Simulation summary

amorphous SnO2-Al2O3-MgO (14.9 mol% Al2O3 and 10.3 mol% MgO, balance SnO2) / r²SCAN+rVV10 (remark: a learned potential made the glass) / density 5.75 g/cm³
triclinic NS2 (space group P-1, no. 2), at 4.5 GPa / PET-OMat-S+D3(BJ) (machine-learned potential) / shear modulus (Hill average) 32.50 GPa / Young's modulus (Hill average) 82.17 GPa / Poisson's ratio (Hill average) 0.264
rhombohedral La8As3NS3 (space group R-3m, no. 166) / r²SCAN+rVV10 / plasma frequency 2.07 eV / rms Fermi velocity 3.13 ×10⁵ m/s / resistivity times mean free path 40.2 ×10⁻¹⁶ Ω m² / lowest plasma frequency 2.03 eV / highest plasma frequency 2.08 eV / resistivity times mean free path along best axis 39.6 ×10⁻¹⁶ Ω m²
film of pyrite-type PtAs2(100) on rock-salt MgO(100) / r²SCAN+rVV10 / work of separation 0.440 J/m² / shortest distance across 2.99 Å / interface dipole 0.401 eV